Simulation summary

| formula | symmetry | functional | formation energy referenced to the Cm phases of BaSr₃Mg₂As₄ and BaSr₃Mg₂P₄ [meV atom⁻¹] |
|---|---|---|---|
| BaSr₃Mg₂AsP₃ | Cm | mBEEF | 1.197 |